Computed values

According to r2SCAN, against HSE06's band edges, chromium substituting for germanium (Cr_{Ge}) in GeSiO₄ [P3₁21] has a donor depth below Ec of 4.26 eV, an acceptor transition level relative to the valence band maximum of 4.94 eV and a deepest defect level measured from the nearest band edge of 2.24 eV.
At the r2SCAN+rVV10, against HSE06's band edges level, an interstitial hydrogen atom (Hᵢ) in Ca₂SnTe₃ [P-3m1] shows a donor depth below Ec of 1.31 eV, an acceptor transition level relative to the valence band maximum of 0.45 eV, a deepest defect level measured from the nearest band edge of 0.45 eV and a ΔE_form(H_i, q = +1) at the VBM of 1.55 eV.
At the r2SCAN, against HSE06's band edges level, beryllium substituting for boron (Be_{B}) in SrB₅C₂N₂H₃ [Cm] shows a donor depth below Ec of 1.93 eV, an acceptor transition level relative to the valence band maximum of 1.15 eV and a deepest defect level measured from the nearest band edge of 1.15 eV.
At the r2SCAN, against HSE06's band edges level, interstitial F in CaSnO3 [Pnma] shows a donor depth below Ec of 1.90 eV, a deepest defect level measured from the nearest band edge of 1.90 eV and an acceptor transition level relative to the valence band maximum of 2.29 eV.